DFT results

formula & space group & functional & electronic DOS at the Fermi energy [per eV per atom] \\
\hline
RuIr2Ga4 & #139 & r2SCAN meta-GGA & 0.32 \\
Pd4BiAs2 & #136 & r2SCAN meta-GGA & 0.34 \\